r2SCAN+rVV10 predicts that arsenopyrite-type RuSbTe has a shear modulus G of 83 GPa and a modulus of elasticity of 203 GPa.